MgCu5S5Se in P3m1, No. 156, under biaxial strain of -0.75% in the (0001) plane by r2SCAN → near-Fermi-level density of states (DOS, window half-width ≈ 0.4 eV) 0.663 states/eV per atom, ΔE vs. the undeformed cell 0.810 meV/atom, ⟨σ_∥⟩ (tension positive) -0.889 GPa
amorphous Ge25Sb39Te36 by r²SCAN with HSE06's shift (remark: a learned potential made the glass) → refractive index at 1550 nm 5.269
Cs2PoS2 in Cmc21, No. 36 by HSE06 → computed band-gap energy 1.67 eV
YNiP in P-6m2 by r2SCAN → density of states at the Fermi level 0.46 per eV per atom